Simulation summary

Formula; Space group; Method; Mean distance from Na to its 6 nearest neighbours [Å]
Na2LaYTe4; P2/m; r2SCAN; 3.273